We ran r²SCAN on IrRhTi2 in Cmcm, #63 and found that its unit-cell volume is 244.0 Å³ and its number of atoms in the cell is 16.
We ran PET-OMat-S (machine-learned potential) on PtSi4Ti2Zr in Pm, #6 and found that its unit-cell volume (8 atoms) is 126.7 Å³ and its volume per atom is 15.84 Å³.
We ran r2SCAN+rVV10 on Ge2MgSe5 in P21, #4 and found that its unit-cell volume (Z = 8) is 1642 Å³ and its volume per atom is 25.66 Å³.
When IO6SrTl in P312, #149 is calculated with PET-OMAD-S+D3(BJ) (machine-learned potential), the unit-cell volume is 136.8 Å³ and the number of formula units Z is 1.
We ran r²SCAN on AlAuCuInTe4 in I-4, #82 and found that its unit-cell volume (16 atoms) is 481.3 Å³.
When AgBiCsRb in Ama2, #40 is calculated with SCAN, the unit-cell volume (16 atoms) is 668.8 Å³ and the volume per atom is 41.80 Å³.
We ran r²SCAN on MgRuSi in Pnma, #62 and found that its unit-cell volume (Z = 4) is 183.7 Å³.
We ran r²SCAN on FeGaN8 in P-1, #2 and found that its unit-cell volume (10 atoms) is 79.36 Å³.
When Nb2O7Ra2 in Cmc21, #36 is calculated with r²SCAN, the unit-cell volume (44 atoms) is 704.0 Å³ and the volume per atom is 16.00 Å³.
We ran r²SCAN on As5Nb6P in P-62m, #189 and found that its unit-cell volume (Z = 1) is 208.1 Å³ and its volume per atom is 17.34 Å³.
When B4Nb3 in Immm, #71 is calculated with GGA-PBE, the unit-cell volume (14 atoms) is 147.1 Å³.
When CrFe5Ir2N2 in I4/mmm, #139 is calculated with GGA-PBEsol (remark: doubtful), the unit-cell volume is 212.4 Å³, the number of formula units Z is 2 and the volume per atom is 10.62 Å³.
We ran r2SCAN+rVV10 on Br2Rb5S4Sb in Amm2, #38 and found that its unit-cell volume (Z = 2) is 887.5 Å³.
When hexagonal close-packed Li is calculated with r2SCAN-L, the unit-cell volume (2 atoms) is 39.58 Å³ and the volume per atom is 19.79 Å³.
We ran GGA-PBEsol on Ga8P2As4BiSb in I-42m and found that its unit-cell volume (Z = 2) is 757.8 Å³.
We ran r2SCAN+SOC on Al2Cu4Y3 in C2/m, #12 and found that its unit-cell volume is 342.5 Å³ and its number of formula units Z is 2.
When BaClPSn in R3m, #160 is calculated with PW91, the unit-cell volume (hexagonal axes) is 394.3 Å³ and the number of atoms in the cell is 12.
When TiSe in P63/mmc is calculated with GGA-PBEsol, the unit-cell volume (Z = 2) is 66.08 Å³.
When ScAl2GaN4 in Cmmm is calculated with HSE, the unit-cell volume is 149.8 Å³ and the number of atoms in the cell is 16.
When Al10MgO16 in R3m, #160 is calculated with r²SCAN, the unit-cell volume (hexagonal axes) is 750.9 Å³ and the number of formula units Z is 3.
When TaPd2Au in I4/mmm is calculated with SCAN+rVV10, the unit-cell volume is 123.2 Å³ and the number of atoms in the cell is 8.
We ran r²SCAN on HoTc2 in P63/mmc and found that its unit-cell volume is 216.6 Å³ and its number of formula units Z is 4.
When MgP5PtSc3 in P3m1, #156 is calculated with r2SCAN+rVV10, the unit-cell volume is 181.7 Å³ and the number of atoms in the cell is 10.
When Nb2O14Ti5 in Cmmm, #65 is calculated with HSEsol, the unit-cell volume is 890.4 Å³ and the number of formula units Z is 4.